Within r²SCAN+rVV10, InSeCl in P21/c is found to have an exfoliation energy of 13.2 meV/Å², an exfoliation energy of 57 meV/atom, a layer ionisation energy of 6.95 eV and a layer electron affinity of 4.09 eV.